Computed values

Compound  Space group  System  Method  Remark  Result
tetragonal Ag2 Cu1 Si1 Te4  #121  uniaxial strain ε = +2% along [001]  PET-OMAD-S (machine-learned potential)  -  lowest optical phonon frequency at Γ (imaginary shown as negative) 42.27 cm⁻¹
Sr2MnCrO6  Fm-3m  -  r2SCAN+U  -  ε′(633 nm) 8.4; ε″(633 nm) 2.8
orthorhombic Cu2 S1 Se1 Sr1  #63  -  r²SCAN  -  reflectance at a wavelength of 450 nm 25 %; reflectance at a wavelength of 550 nm 35 %; reflectance at a wavelength of 633 nm 36 %; reflectance at a wavelength of 650 nm 35 %
triclinic Ge3 Si5  #1  -  r²SCAN  -  lowest optical phonon frequency at Γ (imaginary shown as negative) 119.3 cm⁻¹
Fe2VS4  Cm  -  r²SCAN  -  highest spin moment in any atom-centred sphere 3.51 μB
hexagonal Ge1 Mn1 Sc1  #189  dilute As impurity  r²SCAN  it replaces Ge  enthalpy of dissolution per solute atom at saturation 0.43 eV; relaxation volume ΔV<sub>rel</sub> -1.7 Å³ per solute atom
hexagonal Al1 C2 Ga1 Mn4  #187  -  r²SCAN  -  ε′(633 nm) 11; ε″(633 nm) 25
Sn3Si7  I-4m2  +3% uniaxial strain along [110]  SevenNet-l3i5 (machine-learned potential)  -  volume 24.7 Å³/atom
orthorhombic Cs2 S5 U2  #64  -  r2SCAN+rVV10  -  energy above hull (E<sub>hull</sub>) 0.0 meV atom⁻¹; cohesive energy E<sub>c</sub> 4.98 eV per atom; density 6.06 g cm⁻³; heat of formation with spin-orbit effects included -1.764 eV per atom
rhombohedral Ag1 Ba1 Mg2  #160  -  r²SCAN  -  ρ × λ (worst axis) 32.0 ×10⁻¹⁶ Ω m²; transport spin polarization -15 %
rhombohedral Ag1 Sc3 Se8 Y2  #160  -  MACE-MPA-0 (machine-learned potential)  -  lowest optical phonon frequency at Γ (imaginary shown as negative) 49.83 cm⁻¹
BaPdS<sub>2</sub>(010) (Cmcm)/sodium chloride (110) (Fm-3m), fit 2  -  -  r2SCAN+rVV10  -  W<sub>sep</sub> 0.705 J/m2; shortest nearest-neighbor distance across the interface 2.82 angstrom; interface dipole potential step ΔV -0.730 eV